With r2SCAN, we obtain for Ca3(SeO3)2Cl2 (C2) an E_f of -2.23 eV atom⁻¹.

Calculations on Pb2SBr2 (R-3m) with rVV10 yield an E_f of -0.98 eV atom⁻¹.

With SG4, we obtain for In4Sr3BaN4 (I4mm) an E_f of -0.41 eV atom⁻¹.

Calculations on C7F9N (Fdd2) with vdW-DF-cx (remark: doubtful: it includes the strain energy of another functional's geometry) yield an E_f of -1.08 eV atom⁻¹.

With r2SCAN, we obtain for MoSb2 (C2/m) an E_f of 0.01 eV atom⁻¹.

Calculations on Sc2PbO2 (I4/mmm) with r2SCAN+rVV10 yield an E_f of -2.72 eV atom⁻¹.

With r2SCAN+rVV10, we obtain for C30H38N4O6S2 (P-1) an E_f of -0.23 eV atom⁻¹.

With PET-OMat-S (machine-learned potential), we obtain for Zn3Hg3Se4Te2 (Cm) an E_f of -0.37 eV atom⁻¹.

With vdW-DF2, we obtain for AlZnLa (C2/m) (remark: doubtful: it includes the strain energy of another functional's geometry) an E_f of -0.42 eV atom⁻¹.

Calculations on ScNi4Zn (F-43m) with LDA (remark: doubtful: it includes the strain energy of another functional's geometry) yield an E_f of -0.44 eV atom⁻¹.

With PET-OMat-S (machine-learned potential), we obtain for InScS3 (R3c) an E_f of -1.19 eV atom⁻¹.

Calculations on baddeleyite-type NbON (P21/c) with r2SCAN+rVV10 yield an E_f of -2.05 eV atom⁻¹.

Calculations on Ir4BaB4 (P42/n) with r2SCAN yield an E_f of -0.45 eV atom⁻¹.

Calculations on AuPd4 (Immm) with PBEsol yield an E_f of -0.02 eV atom⁻¹.

With r2SCAN, we obtain for Ni8Co3Fe (P-31m) (remark: doubtful: it includes the strain energy of another functional's geometry) an E_f of -0.02 eV atom⁻¹.

With r2SCAN, we obtain for ZnMg3Cd2S6 (Cm) an E_f of -1.27 eV atom⁻¹.